At the DFT-r2SCAN level, TiCrGe (titanium chromium germanide) (P-62m, #189) shows an incompressibility of 120 GPa.
At the r²SCAN+rVV10 level, C13H9FN2O4 (P21, #4) shows a formation energy per atom of -0.37 eV per atom.
At the DFT-PBEsol level, CdMg7S6Se2 (P3m1, #156) (+3% (0001) biaxial strain) shows a cell volume per atom of 24.5 Å³/atom.
At the r²SCAN+rVV10 level, GeWTe3 (P-1, #2) shows a cell volume per atom of 27.1 Å³/atom.
At the DFT-r2SCAN level, Ba2NdIrO6 (barium neodymium iridium oxide) (Fm-3m, #225) shows an elastic constant C11 of 298 GPa, an elastic constant C12 of 69.2 GPa and an elastic constant C44 of 40.3 GPa.
At the DFT-r2SCAN level, La4Ir2Pd (C2/m) shows a spectral position of the reflectivity minimum of 500 nm and a reflectivity at the dip wavelength of 37 %.
According to r²SCAN+rVV10, Tl3CrSb2Te6 (C2/m, #12) has a N(EF) of 0.029 per eV per atom.
According to r²SCAN+U, fresnoite (Ba2TiSi2O8) has a shear modulus G of 40 GPa and a Young's modulus (Y) of 106 GPa. Experimentally, it has a shear modulus of 43.3 GPa (fresnoite, 298 K, isotropic average).